Formula & Space group & Functional & Result \\
\hline
AlInScLi & Pmmm, orthorhombic & r²SCAN & volume of the conventional unit cell 77.81 Å³; number of formula units Z 1; volume per atom 19.45 Å³ \\
GeSiC & P3m1, trigonal & LDA & unit cell volume (6 atoms) 80.60 Å³ \\